DFT results

La12Co6Au (space group Im-3) by r²SCAN -> mean Bader charge (La) 0.85 e, mean Bader charge (Co) -1.31 e, mean Bader charge (Au) -1.81 e